| Formula | Symmetry | Theory | Result |
|---|---|---|---|
| PdSeCl | P-1, triclinic | r2SCAN+rVV10 | volume of the unit cell 262.1 Å³; number of atoms in the cell 12 |
| LiIrAl2 | Fm-3m, cubic | DFT (PBE) | unit cell volume (16 atoms) 220.5 Å³; volume per atom 13.78 Å³ |
| Pt4GeTe5 | R-3m, rhombohedral | DFT (PBEsol) | volume of the conventional unit cell (hexagonal axes) 645.9 Å³; number of atoms in the cell 30 |
| Ca2ScAgS4 | P2/m, monoclinic | HSE06 hybrid DFT | unit cell volume (Z = 1) 169.0 Å³; volume per atom 21.12 Å³ |
| Be3B14 | R3m, rhombohedral | r2SCANh | cell volume V (hexagonal axes) 360.1 Å³; number of atoms in the cell 51; volume per atom 7.060 Å³ |
| NaSr2LaSe4 | P2/m, monoclinic | DFT (PBEsol) | volume of the unit cell 228.5 Å³; number of formula units Z 1; volume per atom 28.57 Å³ |
| YGa2N3 | P-3m1 | PET-MAD-S 1.6 (machine-learned potential) | conventional cell volume 66.25 Å³; number of atoms in the cell 6 |
| Al2GeTe | I-42d, tetragonal | r2SCANh | unit cell volume (Z = 4) 425.6 Å³ |